With r2SCAN+rVV10, we obtain for monoclinic Bi2 N1 P1 Sr6 (space group P2₁/c) a G of 23.8 GPa, a Young's modulus (Y) of 59.8 GPa, a Poisson's ratio σ of 0.25, a mass per unit volume of 5.07 g/cc, a hydrostatic bulk modulus of 40.4 GPa and a universal anisotropy of 0.17.
With r²SCAN, we obtain for cubic Au1 Hf3 (space group Pm3̄n) a G of 66.5 GPa, a Young's modulus (Y) of 172 GPa, a Poisson's ratio σ of 0.29, a mass per unit volume of 15.1 g/cc, a hydrostatic bulk modulus of 136 GPa and a universal anisotropy of 0.39.
Calculations on triclinic Ag2 Cu1 O4 P1 (space group P1) with r²SCAN yield a G of 21.7 GPa, a Young's modulus (Y) of 59.7 GPa, a Poisson's ratio σ of 0.37, a mass per unit volume of 6.10 g/cc, a hydrostatic bulk modulus of 74.2 GPa and a universal anisotropy of 1.8.
With r²SCAN, we obtain for cubic Fe1 Ge1 Ru1 V1 (space group F4̄3m) a G of 76 GPa and a Young's modulus (Y) of 205 GPa.
With r2SCAN+rVV10, we obtain for orthorhombic Ag2 Sn1 Te3 (space group Cmc2₁) a G of 12.0 GPa, a Young's modulus (Y) of 33.0 GPa, a Poisson's ratio σ of 0.37, a mass per unit volume of 6.02 g/cc, a hydrostatic bulk modulus of 43.0 GPa and a universal anisotropy of 0.35.
With r²SCAN, we obtain for tetragonal Ba1 Ge2 P2 (space group P4₂mc) a G of 35 GPa and a Young's modulus (Y) of 86 GPa.
Calculations on ScFe2Si2 (space group I4/mmm) with r²SCAN yield a G of 63 GPa and a Young's modulus (Y) of 163 GPa.
Calculations on CrAu3 (space group Pm-3m) with r²SCAN yield a G of 26.7 GPa, a Young's modulus (Y) of 75.3 GPa, a Poisson's ratio σ of 0.41, a mass per unit volume of 15.6 g/cc, a hydrostatic bulk modulus of 138 GPa and a universal anisotropy of 0.47.
Calculations on Li2PtIn (space group F-43m) with PBEsol yield a G of 24 GPa and a Young's modulus (Y) of 65 GPa.
Calculations on monoclinic Co1 Cr3 Hf2 (space group C2/m) with r²SCAN yield a G of 66.3 GPa, a Young's modulus (Y) of 167 GPa, a Poisson's ratio σ of 0.26, a mass per unit volume of 10.4 g/cc, a hydrostatic bulk modulus of 112 GPa and a universal anisotropy of 0.64.
Calculations on monoclinic Bi1 Sc6 Se3 Si2 (space group C2/m) with r²SCAN yield a G of 48.5 GPa, a Young's modulus (Y) of 120 GPa, a Poisson's ratio σ of 0.24, a mass per unit volume of 4.91 g/cc, a hydrostatic bulk modulus of 76.0 GPa and a universal anisotropy of 0.33.
With r²SCAN, we obtain for LaFeC2 (space group Amm2) a G of 82 GPa and a Young's modulus (Y) of 203 GPa.
With r2SCAN+U, we obtain for monoclinic Co2 O5 P1 (space group C2/c) a G of 52.5 GPa, a Young's modulus (Y) of 142 GPa, a Poisson's ratio σ of 0.35, a mass per unit volume of 4.40 g/cc, a hydrostatic bulk modulus of 155 GPa and a universal anisotropy of 1.3.
Calculations on TiO2(B) (space group C2/m) with r²SCAN yield a G of 67.5 GPa, a Young's modulus (Y) of 182 GPa, a Poisson's ratio σ of 0.35, a mass per unit volume of 3.72 g/cc, a hydrostatic bulk modulus of 199 GPa and a universal anisotropy of 0.44. Measurements on it find a density of 3.73 g/cm³ (TiO2(B), monoclinic). Measurements on TiO2 (P42/mnm) find a Poisson's ratio of 0.28 (296 K, purity 99.6%, sample density 4.01 g/cm3). Measurements on TiO2 (rutile, P42/mnm) find a shear modulus of 111 GPa and a bulk modulus of 203 GPa (isothermal, pressure derivative assumed 4, static compression). Measurements on TiO2 (tetragonal) find a Young's modulus of 283 GPa.
Calculations on kesterite Ag₂ZnSnTe₄ with r2SCAN+rVV10 yield a G of 15.3 GPa, a Young's modulus (Y) of 41.4 GPa, a Poisson's ratio σ of 0.35, a mass per unit volume of 5.98 g/cc, a hydrostatic bulk modulus of 46.6 GPa and a universal anisotropy of 0.92.
Calculations on tetragonal Ba5 Ga1 Zn4 (space group P4/mmm) with r²SCAN yield a G of 16.6 GPa, a Young's modulus (Y) of 40.5 GPa, a Poisson's ratio σ of 0.22, a mass per unit volume of 5.00 g/cc, a hydrostatic bulk modulus of 24.0 GPa and a universal anisotropy of 0.16.
Calculations on mullite-type PrMn₂O₅ with r2SCAN+U yield a G of 80.7 GPa, a Young's modulus (Y) of 209 GPa, a Poisson's ratio σ of 0.29, a mass per unit volume of 5.81 g/cc, a hydrostatic bulk modulus of 161 GPa and a universal anisotropy of 0.35. In experiments on it, the density is 5.9 g/cm³ (X-ray).
With r2SCAN+U, we obtain for triclinic Al1 Ni1 O6 Te1 (space group P1) a G of 84 GPa and a Young's modulus (Y) of 205 GPa.
Calculations on monoclinic Pd1 S4 Zr2 (space group Cm) with r²SCAN yield a G of 27.1 GPa, a Young's modulus (Y) of 71.3 GPa, a Poisson's ratio σ of 0.32, a mass per unit volume of 4.66 g/cc, a hydrostatic bulk modulus of 62.6 GPa and a universal anisotropy of 2.7.
With r²SCAN, we obtain for orthorhombic Ge1 Pd6 Sn2 (space group Pnma) a G of 21 GPa and a Young's modulus (Y) of 60 GPa.
Calculations on monoclinic C2 N1 Ti8 (space group C2/m) with r²SCAN yield a G of 90.0 GPa, a Young's modulus (Y) of 228 GPa, a Poisson's ratio σ of 0.27, a mass per unit volume of 4.58 g/cc, a hydrostatic bulk modulus of 161 GPa and a universal anisotropy of 0.32.
With r2SCAN+rVV10, we obtain for orthorhombic Cs5 In1 Te4 (space group I222) a G of 4 GPa and a Young's modulus (Y) of 10 GPa.
With r²SCAN, we obtain for tetragonal Au5 Cu2 In1 (space group I4/mmm) a G of 27.5 GPa, a Young's modulus (Y) of 77.5 GPa, a Poisson's ratio σ of 0.41, a mass per unit volume of 15.4 g/cc, a hydrostatic bulk modulus of 142 GPa and a universal anisotropy of 0.62.
Calculations on La4GeSe3 (space group I4/mmm) with r2SCAN+rVV10 yield a G of 40.2 GPa, a Young's modulus (Y) of 101 GPa, a Poisson's ratio σ of 0.26, a mass per unit volume of 6.24 g/cc, a hydrostatic bulk modulus of 71.0 GPa and a universal anisotropy of 1.7.